Q: What does SevenNet-0 (machine-learned potential) give for TaAgCu2 intermetallic in I4/mmm?
A: The volume of the unit cell is 115.6 Å³ and the number of atoms in the cell is 8.

Task: estimate the r²SCAN result for Mo2Ru3Ni intermetallic in P3m1.
Answer: volume of the unit cell 82.66 Å³ and number of atoms in the cell 6

Task: estimate the PBEsol result for LiCa2La3Co3Cu3 in C2.
Answer: volume of the unit cell (Z = 2) 495.4 Å³

Task: estimate the r²SCAN result for ytterbium mercury oxide (YbHgO2) in R-3m.
Answer: volume of the unit cell (hexagonal axes, 12 atoms) 202.6 Å³